Simulation summary

Hf2WVO8 [Cmmm] by WC (remark: another spin order may be lower) => total magnetic moment 3.00 μB/formula unit